Calculated properties

* RbLi2F3 in Pnma: r2SCAN total magnetic moment 0.00 μB/formula unit
* PbPdCl6 in R-3m: r²SCAN+rVV10 net magnetic moment 0.00 μB/formula unit
* NaAlMnO4 in P6222: r2SCAN (remark: another spin order may be lower) magnetic moment 3.00 μB/formula unit
* Ca3NbO5 in P63/mmc: r2SCAN (remark: the magnetic order is undecided) magnetic moment per formula unit 0.00 μB
* gadolinium iron borate (GdFe3(BO3)4) in R32: r²SCAN+U total spin moment 0.00 μB/formula unit
* elpasolite K2NaCrF6: LDA total spin moment 3.0 μB/formula unit
* NiV2O6 in Pbcn: HSEsol (remark: the magnetic order is undecided) net magnetic moment 2.00 μB/formula unit
* perovskite rubidium manganese fluoride in Pm-3m: r²SCAN+U magnetic moment 0.00 μB/formula unit
* Ta3Co4Si2 in Cm: r2SCAN net moment per formula unit 0.00 μB
* LaMgRh in P-62m: PBE magnetic moment per formula unit 0.00 μB
* W2O5 in P2/m: r²SCAN+U total spin moment per formula unit 0.00 μB
* calcite-type FeBO3 in R-3c: r2SCAN magnetic moment per formula unit 0.00 μB
* AuCrO2 in Cmcm: SOGGA net magnetic moment 0.00 μB per formula unit
* MnFe2Al3 in Cmmm: PBEsol (remark: another spin order may be lower) magnetic moment 4.28 μB per formula unit
* Mg2NiPtSb2 in P-4m2: r²SCAN+rVV10 net magnetic moment 0.00 μB/formula unit
* TiNb4Te8 in P63/mmc: r²SCAN+rVV10 total spin moment per formula unit 0.00 μB
* Mn3(BF4)2F4 in C2: r²SCAN+U magnetic moment per formula unit 0.00 μB
* Sr2Pt7AlAs3 in I-4m2: r2SCAN net moment per formula unit 0.00 μB
* ZnHfN2 in R-3m: r²SCAN+rVV10 magnetic moment 0.00 μB per formula unit
* vanadium dioxide (VO2) in P63/mmc: r²SCAN+D3(BJ) net magnetic moment 0.85 μB per formula unit
* MnPd in C2/m: PBE (remark: not the ground state) total magnetic moment 4.33 μB per formula unit
* VNbO4 in P21/m: AM05 (remark: another spin order may be lower) net magnetic moment 1.94 μB per formula unit
* SrCr(BO3)2 in P-1: r²SCAN+U (remark: the magnetic order is undecided) net moment m per formula unit 2.0 μ_B
* Ca2Ni2Cu in Immm: r2SCAN magnetic moment 0.00 μB/formula unit